Formula & Symmetry & Case & Theory & Outward shift δz of outer La atoms with respect to mid-slab [Å] & Outward shift δz of outer As atoms with respect to mid-slab [Å] \\
\hline
LaTiAsO2 & Cmcm & (001) surface, ending in half a plane of LaAs over O & r2SCAN & -0.25 & 0.08 \\